Formula  Space group  System  Theory  Remark  Result
BiMgBaH  P3m1  (112̄0) slab, 9.6 Å film  DFT-HSE06  -  conduction band minimum below the vacuum level 2.4 eV
TiHf₃O₈  P1̄  neutral vacancy on the titanium sublattice (V_{Ti}), Ti-rich  DFT-r2SCAN  -  formation enthalpy 13.6 eV
Zr₇Sr₂O₁₆  R3̄  hydrogen interstitial defect (Hᵢ), in the growth that favours it most  r2SCAN with HSE06 band edges  further charges may be stable  formation energy with the Fermi level at midgap 0.91 eV
GaSrBaGe  Amm2  -  DFT-r2SCAN  -  N_5d(E_F) of Ba in states/(eV·Ba atom) 0.34; N_4d(E_F) of Sr in states/(eV·Sr atom) 0.43; N_4s(E_F) of Ga in states/(eV·Ga atom) 0.013; N_4p(E_F) of Ga in states/(eV·Ga atom) 0.60; N_4s(E_F) of Ge in states/(eV·Ge atom) 0.004; N_4p(E_F) of Ge in states/(eV·Ge atom) 0.22